Calculated properties

[r2SCAN+rVV10] SbAs in R-3m: states at the Fermi level per eV per atom of its element (Sb 5s) = 0.017, states at the Fermi level per eV per atom of its element (Sb 5p) = 0.051, states at the Fermi level per eV per atom of its element (As 4s) = 0.012, states at the Fermi level per eV per atom of its element (As 4p) = 0.052
[r2SCAN+rVV10] hexagonal Cr2AlC(0001) covered by 3C-Ag(111): work of separation = 3.45 J/m², shortest distance across = 2.82 Å, contact potential = -0.151 eV
[PBEsol+D3] RbLiTeBr6 in P312, no. 149 (remark: doubtful: it relaxed to a cell whose proportions differ from the given one's by over 8%): formation energy = -1.29 eV per atom
[r2SCAN+rVV10] C22H26N4O4 in P-1: shear modulus = 7.3 GPa, Young's modulus = 18.9 GPa, Poisson ratio = 0.29, density = 1.40 g/cm³, hydrostatic bulk modulus = 9.6 GPa, universal anisotropy index = 7.5
[CAM-B3LYP] Zn3InAlSeS5 in R3 (remark: doubtful: it includes the strain energy of another functional's geometry): energy of mixing from Zn3InAlSe6 and Zn3InAlS6 in the R3 structure = 0.483 meV/atom
[r2SCAN+rVV10 shifted to the HSE06 gap] C6H7ClN2O2 in P-1: refractive index at 589 nm (nearly perpendicular to the ac plane) = 1.50, refractive index at 589 nm (at 9° from a) = 1.83, refractive index at 589 nm (at 9° from c) = 2.09
[r2SCAN+rVV10] Zr2Sb2S7 in Imm2, no. 44: distance to the next valence band = 0.06 eV
[r2SCAN] (001)-oriented Zr5NbC5 surface in C2/m, no. 12, Zr-terminated, with ZrC beneath: work function = 2.70 eV
[BEEF-vdW] VCuAl in P4/nmm, no. 129, -0.5% biaxial strain in the (100) plane: volume = 13.6 Å³ per atom
[SevenNet-l3i5 (machine-learned potential)] Ni7Ge in Fm-3m, no. 225: formation energy = -0.13 eV per atom
[LDA] BaCuSi in P-6m2, no. 187, Mn_Cu, 1 in 12: density of states within about 0.4 eV of the Fermi level = 0.716 states/eV per atom, spin polarisation near the Fermi level = 2.44 %, net spin moment of the cell = 4.098 μB, largest spin moment on one atom = 3.537 μB
[r2SCAN+rVV10] amorphous Zr50Hf30La20 oxide (remark: a learned potential made the glass; this method failed its lab check; its conductivities tend to be low): Allen-Feldman thermal conductivity (600 K) = 1.01 W/(m K)
[r2SCAN+rVV10] RbTlAg2Cl6 in R3, no. 146: calculated band gap = 0.90 eV
[r2SCAN] amorphous InGaZnO (atomic ratio In:Ga:Zn:O = 14.3:14.3:14.3:57.1), Al_Ga, mean over sites (remark: the same calculation in HSE06 failed its lab check; a learned potential made the glass): transition level above valence band (+1/0) = -0.07 eV
[r2SCAN] RbCoZrS3 in P21/m: largest spin moment within a sphere = 1.75 μB
[r2SCAN+U] Sr4Mn3Ge3O15 in P6_3/m, no. 176: reflectance (450 nm) = 13 %, reflectance (550 nm) = 11 %, reflectance (633 nm) = 11 %, reflectance (650 nm) = 11 %
[r2SCAN] magnesium dititanate (MgTi2O5) in C2/c, no. 15: electron Frohlich coupling = 3.67, electron polaron binding = 335 meV, hole Frohlich coupling = 3.69, hole polaron binding = 337 meV
[r2SCAN+U] spiroffite (Mn2Te3O8), (001) slab: surface energy = 0.40 J/m²
[r2SCAN] Sr3Pd2O5 in Immm: electrons per atom (filled shells, Pd 4d) = 8.6, band centre from the Fermi level (filled shells, Pd 4d) = -2.75 eV, electrons per atom (filled shells, O 2p) = 5.2, band centre from the Fermi level (filled shells, O 2p) = -3.01 eV
[r2SCAN] BaCaZrSnO6 in F-43m, no. 216: electrons per atom (filled shells, Ba 5p) = 5.9, band centre from the valence band top (filled shells, Ba 5p) = -10.32 eV, electrons per atom (filled shells, Zr 4d) = 1.9, band centre from the valence band top (filled shells, Zr 4d) = -2.93 eV, electrons per atom (filled shells, Sn 5s) = 0.6, band centre from the valence band top (filled shells, Sn 5s) = -6.21 eV
[r2SCAN] YSc2Cu in Cmcm, no. 63: bulk modulus = 62 GPa
[r2SCAN] ScRu2P2 in I4/mmm: lattice constant a = 3.989 Å, lattice constant c = 9.221 Å, density = 6.994 g/cm³, mean distance to the nearest neighbour = 2.434 Å
[r2SCAN] GdRuCu in Imma, no. 74: field gradient Vzz (Gd) = -1.99 ×10²¹ V/m², field gradient's asymmetry (Gd) = 0.57, quadrupole coupling size (Gd) = 61.0 MHz, highest NQR line (Gd) = 32.1 MHz, field gradient Vzz (Ru) = -4.55 ×10²¹ V/m², field gradient's asymmetry (Ru) = 0.02
[r2SCAN] TiPt2Ga2 in Pmmn, no. 59: states at the Fermi level per eV per atom of its element (Ti 3d) = 1.01, states at the Fermi level per eV per atom of its element (Pt 5d) = 0.27, states at the Fermi level per eV per atom of its element (Ga 4s) = 0.036, states at the Fermi level per eV per atom of its element (Ga 4p) = 0.28